First-principles data

crystal & symmetry & case & theory & cubic anharmonic force as a percentage of the harmonic force at classical thermal displacements & Γ_4ph as a percentage of Γ_total for heat-carrying phonons & wave-like tunneling share of κL in percent \\
\hline
FeTi4P6O24 & P-1 & temp. 600 K & r²SCAN+U & 18 & 27 & 60 \\
Bi2WO6 & Pca21 & at 300 K & r2SCAN & 14 & 12 & 29 \\